Calculated properties

Pb2NiF6 (space group #164) by r2SCAN -> CBM effective mass 1.55 m0
CsRb2TeF (space group #123) by r2SCAN -> CBM effective mass 0.28 m0
InAl4AsSb4 (space group I-4), at 1 GPa by BLYP+D3 -> CBM effective mass 0.07 m0
ZnPb2I6 (space group #12) by MS0 -> CBM effective mass 0.51 m0
C6H2B2Cl2O4 (space group #2) by r2SCAN+D4 (remark: doubtful) -> CBM effective mass 2.54 m0
HfSnCl6 (space group #163) by r2SCAN+rVV10 -> CBM effective mass 10.00 m0
Rb2HgNp3S8 (space group R3m) by r2SCAN+rVV10 -> CBM effective mass 11.00 m0
Zn2CoTeO6 (space group #15) by r2SCAN+U -> CBM effective mass 0.31 m0
C3H8N4O2S (space group #14) by r2SCAN+rVV10 -> CBM effective mass 7.30 m0
Ba3La2UN6 (space group C2/m) by r2SCAN -> CBM effective mass 0.71 m0
Sr2MgPaS5 (space group Cmc21) by r2SCAN -> CBM effective mass 1.30 m0
Cs2PaI6 (space group #225) by r2SCAN+rVV10 -> CBM effective mass 8.20 m0
Bi3SbS2Se2Te2 (space group #8) by r2SCAN+D3(BJ) (remark: doubtful: the gap is so narrow that the bands may be inverted) -> CBM effective mass 0.18 m0
XeF2 (space group I4/mmm), -0.75% uniaxial strain along [001] by r2SCAN+rVV10 -> CBM effective mass 1.44 m0